Computed values

| compound | space group | case | theory | remark | result |
|---|---|---|---|---|---|
| NiCo5S8 | F-43m | gold replacing nickel (AuNi), 1 in 4 | HSE06 | doubtful: the cells may be in different spin or electronic states, so their differences needn't come from the stated change | substitution energy 0.4 eV |
| SnNbHf | I4/mmm | - | PET-MAD-S 1.6 (machine-learned potential) | without LO-TO splitting | highest zone-center phonon frequency 223 cm-1 |
| Cu3GdPb2Sr2O8 | P4/mmm | - | r²SCAN+U | - | field gradient Vzz (Sr) -1.54 ×10²¹ V/m²; field gradient's asymmetry (Sr) 0.00; quadrupole coupling size (Sr) 11.3 MHz; highest NQR line (Sr) 1.89 MHz; field gradient Vzz (Pb) -63.3 ×10²¹ V/m²; field gradient's asymmetry (Pb) 0.00 |
| CeKSiS4 | P2_1/m | - | r²SCAN+rVV10 shifted to the HSE06 gap | - | refractive index at long wavelengths 2.02; electronic permittivity 4.09; refractive index at 589 nm 2.07; birefringence at long wavelengths 0.064; birefringence at 589 nm 0.073; Abbe number 30 |
| HoAsO4 (holmium(III) arsenate) | I4_1/amd | molybdenum replacing arsenic (MoAs), in the growth that favours it most | r²SCAN with HSE06 band edges | - | formation energy with Fermi level at valence band top (charge +1) -3.39 eV; formation energy with Fermi level at valence band top (charge 0) 0.88 eV; formation energy with Fermi level at valence band top (charge -1) 5.66 eV; formation energy with Fermi level at valence band top (charge -2) 10.95 eV; formation energy with Fermi level at valence band top (charge -3) 16.76 eV |
| CrLi4Po3O12 | P2 | - | r²SCAN | - | volume 12 Å³/atom |
| LaYO3 (lanthanum yttriate) | P-6m2 | - | r²SCAN | without LO-TO splitting | highest zone-center phonon frequency 614 cm-1 |
| C2H10K4N2OPbSe4 | P-1 | - | r²SCAN+rVV10 | - | mean Bader basin volume (Se) 42.8 Å³ |
| RhCu2TeO6 | P-1 | - | r²SCAN+U | - | mean Bader charge (Cu) 0.98 e; mean Bader charge (Rh) 1.41 e; mean Bader charge (Te) 3.20 e; mean Bader charge (O) -1.10 e |
| CrMgF6 | R-3 | - | r²SCAN+U | - | nearest neighbours (Cr–F) 1.83 Å; nearest neighbours (Mg–F) 1.98 Å |
| IrNa4S4 | C2/m | - | PBEsol+SOC | not the ground state | net magnetic moment 0.2 μB/atom |
| livingstonite (HgSb4S8) | - | - | r²SCAN+rVV10 | - | hole density of states mass 1.5 m_e; effective density of valence states at 300 K 4.6e+19 per cm³; distance to the next valence band 0.00 eV |